First-principles data

r²SCAN+rVV10 run on BaCaIn2Cl6 [R3] finished: Ba 5p orbital occupancy per atom = 6.0, occupied Ba 5p band centre relative to the VBM = -11.90 eV, In 5s orbital occupancy per atom = 1.9, occupied In 5s band centre relative to the VBM = -2.01 eV, In 5p orbital occupancy per atom = 0.8, Cl 3p orbital occupancy per atom = 5.7
DFT (r2SCAN) run on tetragonal Mo4 Pt1 Ta5 [P4/mmm] finished: Ta 5d orbital occupancy per atom = 3.9, occupied Ta 5d band center relative to the Fermi level = -2.44 eV, Mo 4d orbital occupancy per atom = 5.3, occupied Mo 4d band center relative to the Fermi level = -2.17 eV, Pt 5d orbital occupancy per atom = 8.8, occupied Pt 5d band center relative to the Fermi level = -4.54 eV
DFT (r2SCAN) run on monoclinic C1 La4 O1 S2 [P2/m] finished: La 5d orbital occupancy per atom = 1.7, occupied La 5d band center relative to the Fermi level = -2.77 eV, La 4f orbital occupancy per atom = 0.2, occupied La 4f band center relative to the Fermi level = -2.47 eV, C 2p orbital occupancy per atom = 3.1, occupied C 2p band center relative to the Fermi level = -1.54 eV
r²SCAN+U+rVV10 run on trigonal Cl6 Mg1 Mo1 Rb1 [P312] finished: Rb 4p orbital occupancy per atom = 6.0, occupied Rb 4p band centre relative to the VBM = -9.15 eV, Mo 4d orbital occupancy per atom = 4.5, occupied Mo 4d band centre relative to the VBM = -2.46 eV, Cl 3p orbital occupancy per atom = 5.6, occupied Cl 3p band centre relative to the VBM = -2.22 eV
DFT (r2SCAN) run on Ga3O3N [P-6] finished: N 2p orbital occupancy per atom = 4.4, occupied N 2p band centre relative to the VBM = -2.06 eV
r²SCAN+rVV10 run on orthorhombic Ba3 P1 Sb1 [Cmmm] finished: P 3p orbital occupancy per atom = 5.0, occupied P 3p band centre relative to the VBM = -1.47 eV
DFT (r2SCAN) run on orthorhombic Ga4 La1 Sc2 [Immm] finished: La 5d orbital occupancy per atom = 2.1, occupied La 5d band center relative to the Fermi level = -2.03 eV, La 4f orbital occupancy per atom = 0.1, occupied La 4f band center relative to the Fermi level = -1.44 eV, Sc 3d orbital occupancy per atom = 1.7, occupied Sc 3d band center relative to the Fermi level = -1.30 eV
r²SCAN+rVV10 run on hatchite (TlAgPbAs₂S₅) finished: Tl 6s orbital occupancy per atom = 1.9, occupied Tl 6s band centre relative to the VBM = -4.25 eV, Tl 6p orbital occupancy per atom = 1.0, Ag 4d orbital occupancy per atom = 9.8, occupied Ag 4d band centre relative to the VBM = -3.03 eV, Pb 6s orbital occupancy per atom = 2.0
DFT (r2SCAN) run on RhGa2Ge [Cmcm] finished: Rh 4d orbital occupancy per atom = 8.3, occupied Rh 4d band center relative to the Fermi level = -3.32 eV, Ga 4s orbital occupancy per atom = 1.1, occupied Ga 4s band center relative to the Fermi level = -6.69 eV, Ga 4p orbital occupancy per atom = 2.1, occupied Ga 4p band center relative to the Fermi level = -4.30 eV
DFT (r2SCAN) run on monoclinic Cu3 N3 Ti4 Y2 [C2/c] finished: N 2p orbital occupancy per atom = 4.1, occupied N 2p band center relative to the Fermi level = -4.98 eV
DFT (r2SCAN) run on W4Mn3 [P6/mmm] finished: W 5d orbital occupancy per atom = 5.0, occupied W 5d band center relative to the Fermi level = -2.80 eV, Mn 3d orbital occupancy per atom = 5.7, occupied Mn 3d band center relative to the Fermi level = -2.73 eV
DFT (r2SCAN) run on triclinic Cd4 Ge5 H1 Li1 O15 [P-1] finished: Cd 4d orbital occupancy per atom = 9.9, occupied Cd 4d band centre relative to the VBM = -5.87 eV, Ge 4s orbital occupancy per atom = 0.5, occupied Ge 4s band centre relative to the VBM = -7.28 eV, Ge 4p orbital occupancy per atom = 1.0, occupied Ge 4p band centre relative to the VBM = -4.11 eV
DFT (r2SCAN) run on hexagonal La1 P4 Rh6 [P-6m2] finished: La 5d orbital occupancy per atom = 2.3, occupied La 5d band center relative to the Fermi level = -3.88 eV, La 4f orbital occupancy per atom = 0.3, occupied La 4f band center relative to the Fermi level = -2.59 eV, Rh 4d orbital occupancy per atom = 8.2, occupied Rh 4d band center relative to the Fermi level = -3.35 eV
r²SCAN+rVV10 run on monoclinic Cl4 I2 Re1 Tl2 [C2/m] finished: Tl 6s orbital occupancy per atom = 2.0, occupied Tl 6s band centre relative to the VBM = -3.99 eV, Tl 6p orbital occupancy per atom = 0.8, Re 5d orbital occupancy per atom = 5.1, occupied Re 5d band centre relative to the VBM = -2.95 eV, I 5p orbital occupancy per atom = 5.1
r²SCAN+rVV10 run on triclinic C₁₇H₁₆N₂O₄ [P-1] finished: C 2p orbital occupancy per atom = 2.7, occupied C 2p band centre relative to the VBM = -4.95 eV, H 1s orbital occupancy per atom = 0.7, occupied H 1s band centre relative to the VBM = -5.62 eV, O 2p orbital occupancy per atom = 4.4, occupied O 2p band centre relative to the VBM = -3.94 eV
DFT (r2SCAN) run on tetragonal Au1 Ba2 Ge3 Zn4 [P-4m2] finished: Ba 5p orbital occupancy per atom = 6.0, occupied Ba 5p band center relative to the Fermi level = -13.68 eV, Au 5d orbital occupancy per atom = 9.8, occupied Au 5d band center relative to the Fermi level = -4.92 eV, Zn 3d orbital occupancy per atom = 10, occupied Zn 3d band center relative to the Fermi level = -7.59 eV